At the r2SCAN level, MgAu6Zn5 (space group Immm) shows a 400–700 nm absorption cross section per volume of a sphere in water in the small-particle limit of 12 μm²/μm³ and a 700–1350 nm absorption cross section per volume of a sphere in water in the small-particle limit of 2.0 μm²/μm³.
According to r²SCAN+rVV10, Co2TeSe3 (space group C2/m) has a 400–700 nm absorption cross section per volume of a sphere in water in the small-particle limit of 17 μm²/μm³ and a 700–1350 nm absorption cross section per volume of a sphere in water in the small-particle limit of 6.6 μm²/μm³.
According to r2SCAN, LaPtAu11 (space group C2/m) has a 400–700 nm absorption cross section per volume of a sphere in water in the small-particle limit of 20 μm²/μm³ and a 700–1350 nm absorption cross section per volume of a sphere in water in the small-particle limit of 4.5 μm²/μm³.
According to r²SCAN+rVV10, La2Pt2Te (space group I4/mmm) has a 400–700 nm absorption cross section per volume of a sphere in water in the small-particle limit of 14 μm²/μm³ and a 700–1350 nm absorption cross section per volume of a sphere in water in the small-particle limit of 4.3 μm²/μm³.